Computed values

We ran r²SCAN on SnIn2Ca in P4/mmm (wavelength: 499, thickness: 10) and found that its minimum ħω_p over polarizations is 7.60 eV, its second-highest principal plasma energy divided by the highest is 0.94, its power reflection coefficient at 499 nm is 77 %, its plasmonic figure of merit −ε′/ε″ at 499 nm is 1.40, its lightness in CIE L*a*b* colour space is 91 and its a* (+ red, − green) is 1. We ran r²SCAN on LiBi2O5 in C2/c and found that its minimum ħω_p over polarizations is 1.72 eV, its planar-surface αs is 77 %, its plasmonic figure of merit −ε′/ε″ at 633 nm is 0.00, its power reflection coefficient at 633 nm is 9 %, its T_vis (daylight, 10 nm thick film) is 88 % and its reflectance contrast between polarisations at 633 nm is 4 points.